Simulation summary

MoSSe monolayer (Se side down)/IrO2(110) interface by r²SCAN+rVV10 with HSE06 band edges (remark: this method failed a lab check: a barrier's change between two contacts, against spectra) => electron barrier 1.78 eV, hole barrier 0.168 eV
Fm-3m LaSe(100) on Fm-3m GeTe(100), fit 2 by r²SCAN+rVV10 with HSE06 band edges (remark: this method failed a lab check: a barrier's change between two metals on one substrate) => electron barrier -0.0137 eV, hole barrier 0.295 eV
HfSi2/CdS(10-10) Schottky contact by r²SCAN with HSE06 band edges (remark: this method failed a lab check: a barrier's change between two contacts on one III–V crystal; this method failed a lab check: a barrier's change between two nitrides or other such compounds on Si or Ge) => electron barrier 0.12 eV, hole barrier 2.04 eV
Ru2Si/Si(110) Schottky contact, with segregated Ge by r²SCAN with HSE06 band edges (remark: this method failed its lab check) => electron barrier 0.65 eV, hole barrier 0.47 eV
InSe monolayer/Ti(11-20) interface by r²SCAN+rVV10 with HSE06 band edges (remark: the sheet didn't stay whole; this method failed a lab check: a barrier's change between two contacts, against spectra) => electron barrier 0.99 eV, hole barrier 1.422 eV
NdZn(100) (Pm-3m)/WO3(001) (P4/nmm) stack by r²SCAN+rVV10 with HSE06 band edges (remark: this method failed a lab check: a barrier's change between two metals on one substrate; 4f levels left out) => electron barrier -1.01 eV, hole barrier 2.67 eV
Ti(0001) (P6_3/mmc)/SrIn2P2(0001) (P6_3/mmc) stack by r²SCAN+rVV10 with HSE06 band edges (remark: this method failed a lab check: a barrier's change between two metals on one substrate) => electron barrier 0.661 eV, hole barrier 0.341 eV
Nb0.6Zr0.4O2.3/4H-SiC by r²SCAN with hybrid band edges (remark: a learned potential made the glass; this method failed a lab check: barrier for electrons) => electron barrier -0.110 eV
AuGa on InGaP2(110) by r²SCAN with HSE06 band edges (remark: this method failed its lab check) => electron barrier 1.10 eV, hole barrier 0.63 eV
PdGe/Si(100) Schottky contact by r²SCAN with HSE06 band edges => electron barrier 0.62 eV, hole barrier 0.50 eV
PtTe2 monolayer/Co(0001) interface by r²SCAN+rVV10 with HSE06 band edges (remark: this method failed a lab check: a barrier's change between two contacts, against spectra) => electron barrier 0.917 eV, hole barrier -0.266 eV
TiAlN2(001) (P4/mmm) [rock salt (100)]/Sr3BiN(110) (Pm-3m) stack by r²SCAN+rVV10 with HSE06 band edges (remark: this method failed a lab check: a barrier's change between two metals on one substrate) => electron barrier 0.45 eV
Pd on ZnTe(001) by r²SCAN with HSE06 band edges (remark: this method failed a lab check: a barrier's change between two contacts on one III–V crystal; this method failed a lab check: a barrier's change between two nitrides or other such compounds on Si or Ge) => electron barrier 1.26 eV, hole barrier 0.70 eV
PtSe2 monolayer/Cr(110) interface by r²SCAN+rVV10 with HSE06 band edges (remark: the sheet didn't stay whole; this method failed a lab check: a barrier's change between two contacts, against spectra) => electron barrier 1.27 eV, hole barrier 0.473 eV
NiB on Si(111) by r²SCAN with HSE06 band edges (remark: this method failed its lab check) => electron barrier 0.58 eV, hole barrier 0.54 eV
LaMg3(100) (Fm-3m)/Y2MoO6(100) (C2/c) stack by r²SCAN+rVV10 with HSE06 band edges (remark: this method failed a lab check: a barrier's change between two metals on one substrate) => electron barrier 0.343 eV, hole barrier 2.99 eV